First-principles data

At the r2SCAN meta-GGA level, As3La2Rh4Sb in P-4m2 shows a states at the Fermi level of 0.53 per eV per atom. At the r²SCAN+rVV10 level, HfNbS4 in C2/m shows a states at the Fermi level of 0.39 per eV per atom. At the r²SCAN+rVV10 level, MgSe8Y6 in Fm-3m shows a states at the Fermi level of 0.23 per eV per atom. According to r2SCAN meta-GGA, CaCoP2Ru in I-4m2 has a states at the Fermi level of 0.37 per eV per atom. According to r2SCAN meta-GGA, CuPt4Y in F-43m has a states at the Fermi level of 0.68 per eV per atom. At the r2SCAN meta-GGA level, B3Rh4Zn in Pmmm shows a states at the Fermi level of 0.27 per eV per atom. At the r2SCAN meta-GGA level, HfZnZr in Fmmm shows a states at the Fermi level of 0.77 per eV per atom. According to r2SCAN meta-GGA, ScMnRu in Imma has a states at the Fermi level of 0.71 per eV per atom. At the r2SCAN meta-GGA level, In3Rh4Sc in I4/mmm shows a states at the Fermi level of 0.38 per eV per atom. According to r2SCAN meta-GGA, Ti8FeSi2 in Immm has a states at the Fermi level of 0.80 per eV per atom. At the r2SCAN meta-GGA level, CoNi7 in Fm-3m shows a states at the Fermi level of 1.00 per eV per atom. At the r²SCAN+rVV10 level, Bi4GaLa2 in P-4m2 shows a states at the Fermi level of 0.30 per eV per atom.